Computed values

| Crystal | Symmetry | Method | Result |
|---|---|---|---|
| Zr$_{2}$CSe MAX phase | - | GGA-PBEsol | unit cell volume (8 atoms) 127.8 Å³; volume per atom 15.98 Å³ |
| Pb$_{2}$SiO$_{4}$ | I4/mmm | MACE-MPA-0 (machine-learned potential) | unit cell volume (Z = 2) 189.4 Å³ |
| Ni | - | GGA-PBEsol | unit cell volume 41.66 Å³; number of atoms in the cell 4; volume per atom 10.41 Å³ |
| scheelite-type MoCaO$_{4}$ | I4$_{1}$/a | HSE | unit cell volume (Z = 4) 315.6 Å³ |
| MgHf$_{3}$N$_{4}$ (magnesium hafnium nitride) | P6$_{3}$/mmc | r²SCAN | unit cell volume (16 atoms) 182.4 Å³; volume per atom 11.40 Å³ |
| AlSc$_{7}$Ag$_{8}$Cs$_{16}$Br$_{48}$ | Fm$\bar{3}$m | HSEsol | unit cell volume (Z = 4) 10270 Å³ |
| Zr3RuO | Cmcm | r²SCAN | unit cell volume 335.8 Å³; number of atoms in the cell 20 |
| CsCdP | P63/mmc | r²SCAN | unit cell volume 196.7 Å³; number of formula units Z 2 |